Simulation summary

Sc1 Si1 Tc1 in Pnma was studied in DFT (r2SCAN), where its volume of the unit cell equals 191.8 Å³, its number of formula units Z equals 4 and its volume per atom equals 15.98 Å³.
Within GFN1-xTB (tight binding), face-centered cubic Pt is found to have a volume of the conventional unit cell of 69.12 Å³ and a number of atoms in the cell of 4.
Ag2 F8 Hg1 Ru1 in P2/m was studied in DFT (r2SCAN), where its conventional cell volume equals 186.0 Å³ and its number of formula units Z equals 1.
Na5 Pa1 Te5 in C2/m was studied in r2SCAN+rVV10, where its cell volume equals 753.9 Å³, its number of formula units Z equals 2 and its volume per atom equals 34.27 Å³.
B3 Li1 N6 Sr4 in Im$\bar{3}$m was studied in DFT-PBEsol, where its volume of the conventional unit cell (Z = 2) equals 404.6 Å³.
B1 C1 P1 Si1 in R3m was studied in DFT-PBE, where its conventional cell volume (hexagonal axes) equals 133.9 Å³ and its number of atoms in the cell equals 12.
Ag8 F28 Mn1 Sc3 Zn4 in Pm was studied in DFT (r2SCAN), where its cell volume equals 605.4 Å³ and its number of atoms in the cell equals 44.
Fe1 I6 Nb1 in C2 was studied in r2SCAN+U, where its volume of the conventional unit cell (16 atoms) equals 627.5 Å³.
Co9 Pd5 in P3m1 was studied in DFT-PBE, where its unit cell volume equals 178.0 Å³, its number of formula units Z equals 1 and its volume per atom equals 12.71 Å³.
Within DFT-PBEsol, NbC in P-6m2 is found to have a conventional cell volume (Z = 1) of 22.58 Å³.
Within DFT (r2SCAN), EuCm$_{3}$(PO$_{4}$)$_{4}$ in Cm is found to have a volume of the conventional unit cell (48 atoms) of 617.3 Å³.
B48 Mn3 Si8 Ti1 in P1 was studied in DFT (r2SCAN), where its unit cell volume (60 atoms) equals 559.8 Å³ and its volume per atom equals 9.330 Å³.
Within PET-MAD-S 1.6 (machine-learned potential), Se4 Ti1 W1 in Cmmm is found to have a unit cell volume of 266.7 Å³ and a number of atoms in the cell of 12.
Within MS-B86bl, La1 N2 Y1 in P4/mmm is found to have a unit-cell volume (Z = 1) of 67.24 Å³ and a volume per atom of 16.81 Å³.
Within GFN1-xTB (tight binding), Al2 B1 Ga1 P4 in Pm is found to have a cell volume (8 atoms) of 153.5 Å³ and a volume per atom of 19.19 Å³.
Al1 Cs2 H6 Na1 in Fm$\bar{3}$m was studied in PBEsol+D3(BJ), where its unit cell volume (40 atoms) equals 576.6 Å³.
TaZrN2 in P-6 was studied in DFT-PBE, where its unit cell volume equals 149.7 Å³ and its number of atoms in the cell equals 12.
Within DFT (r2SCAN), Nb1 Sn1 in Cmcm is found to have a cell volume V of 494.2 Å³ and a number of atoms in the cell of 24.
Within rVV10, C$_{12}$H$_{4}$Cl$_{4}$S$_{4}$ in P2$_{1}$/c is found to have a volume of the conventional unit cell (Z = 2) of 697.6 Å³ and a volume per atom of 14.53 Å³.
Within DFT-PBE, hcp Au in P63/mmc is found to have a conventional cell volume of 35.96 Å³, a number of atoms in the cell of 2 and a volume per atom of 17.98 Å³.
Au5In2Sb2 in P-3m1 was studied in DFT (r2SCAN), where its conventional cell volume equals 203.9 Å³, its number of formula units Z equals 1 and its volume per atom equals 22.65 Å³.
Nb1 V1 in Pm$\bar{3}$m was studied in PET-OMat-S (machine-learned potential), where its unit-cell volume (2 atoms) equals 31.90 Å³.
Within MACE-MPA-0 (machine-learned potential), F6 K2 Ni1 in Fm$\bar{3}$m is found to have a volume of the unit cell (36 atoms) of 591.2 Å³.
Within RPBE, Ga1 K1 Se2 in I$\bar{4}$2d is found to have a volume of the unit cell (Z = 4) of 516.5 Å³.
Within DFT (r2SCAN), Al1 C29 N1 Si29 in P31m is found to have a conventional cell volume of 620.4 Å³ and a number of formula units Z of 1.
Ca1 Cu1 Ga1 Pd1 in R3m was studied in DFT-PBEsol, where its volume of the conventional unit cell (hexagonal axes) equals 231.8 Å³ and its number of formula units Z equals 3.
Within DFT (r2SCAN), Al2 Hf1 Mn1 in P4/mmm is found to have a unit cell volume (4 atoms) of 66.56 Å³ and a volume per atom of 16.64 Å³.
Cd1 Ho1 Rb1 Se3 in Cmcm was studied in r2SCAN+rVV10, where its unit cell volume (24 atoms) equals 698.9 Å³.
Within r2SCAN+rVV10, Br1 Cd1 Sb1 Sr1 in R$\bar{3}$m is found to have a unit cell volume (hexagonal axes, 24 atoms) of 762.7 Å³.
Hg7Zn24GeS32 in Cm was studied in r2SCANh, where its volume of the conventional unit cell (128 atoms) equals 2691 Å³.
Within DFT-PBE, O4 Si1 Sn1 in C222$_{1}$ is found to have a unit cell volume of 420.1 Å³ and a number of atoms in the cell of 24.
Ca1 I4 Sr1 in Cmmm was studied in PET-MAD-S 1.6 (machine-learned potential), where its unit cell volume (12 atoms) equals 548.7 Å³.